DFT results

- Bi3Sb2Se (P-3m1): SCAN cell volume V (Z = 1) 183.0 Å³
- rhombohedral ordered Ga₀.₇₅Al₀.₂₅P₀.₆₂₅Sb₀.₃₇₅ (R3m): PET-OMAD-S (machine-learned potential) cell volume V (hexagonal axes, 48 atoms) 1112 Å³, volume per atom 23.17 Å³
- hexagonal FeNi₅ intermetallic (P6̄m2): OFR2 cell volume V 63.31 Å³, number of formula units Z 1
- orthorhombic TiV₂ intermetallic (Cmmm): HSE cell volume V 173.0 Å³, number of formula units Z 4
- tetragonal Pb₂SnTiO₆ (lead tin titanium oxide) (P4/mmm): GGA-PBE cell volume V 134.4 Å³, number of atoms in the cell 10, volume per atom 13.44 Å³
- Sr2ZrTiO6 (I4/m): PET-MAD-S 1.6+D3(BJ) (machine-learned potential) cell volume V (20 atoms) 255.1 Å³
- monoclinic YAu₃Ga₂ intermetallic (C2/m): PET-MAD-S 1.6 (machine-learned potential) cell volume V 453.8 Å³, number of formula units Z 4, volume per atom 18.91 Å³
- hexagonal WRu₅ intermetallic (P6̄2m): HSE cell volume V 81.74 Å³, number of formula units Z 1
- monoclinic Mn₃Cd₁₁ intermetallic (C2/m): GGA-PBEsol cell volume V 528.5 Å³, number of formula units Z 2
- orthorhombic RbKAuBr₄ (rubidium potassium gold bromide) (Pmmm): PET-OMAD-S (machine-learned potential) cell volume V (7 atoms) 241.8 Å³
- tetragonal MnNiGa₂ intermetallic (P4/mmm): WC cell volume V 49.74 Å³, number of formula units Z 1
- rhombohedral CaIn₂P₂ (calcium indium phosphide) (R3̄m): DFT-LDA cell volume V (hexagonal axes) 350.9 Å³, number of formula units Z 3